PW91 run on zirconium aluminum carbide (ZrAl5C6) (space group C2/m) finished: unit cell volume = 253.7 Å³, number of atoms in the cell = 24, volume per atom = 10.57 Å³